Calculated properties

Q: What does r2SCAN+rVV10 give for Pd5SnTe2 [I4/mmm, #139]?
A: The unit cell volume (Z = 2) is 316.3 Å³.

Q: What does r²SCAN give for MnPd3Cu4 [Immm, #71]?
A: The volume of the conventional unit cell is 211.4 Å³, the number of formula units Z is 2 and the volume per atom is 13.21 Å³.

Task: estimate the r²SCAN result for Ti8NiAg3 [P4/mmm].
Answer: unit cell volume (12 atoms) 197.3 Å³

Q: What does r²SCAN give for ScBr2I [P63/mmc, #194]?
A: The volume of the unit cell is 262.9 Å³ and the number of atoms in the cell is 8.